Within DFT-r2SCAN, MnFe₇(321) surface (#229) is found to have a surface energy of 2.40 J/m2.